Computed values

Calculations on the Yb-Ga compound YbGa (Pm-3m, cubic) with r2SCAN yield an isochoric heat capacity (50 K) of 27.4 J/(mol K), an isochoric heat capacity (100 K) of 41.8 J/(mol K), an isochoric heat capacity (200 K) of 47.6 J/(mol K), an isochoric heat capacity (298 K) of 48.8 J/(mol K), an isochoric heat capacity (600 K) of 49.6 J/(mol K) and an isochoric heat capacity (1000 K) of 49.8 J/(mol K). With r2SCAN, we obtain for SrZr(BO3)2 (R-3) an isochoric heat capacity (50 K) of 28 J/(mol K), an isochoric heat capacity (100 K) of 72 J/(mol K), an isochoric heat capacity (200 K) of 129 J/(mol K), an isochoric heat capacity (298 K) of 162 J/(mol K), an isochoric heat capacity (600 K) of 213 J/(mol K) and an isochoric heat capacity (1000 K) of 234 J/(mol K).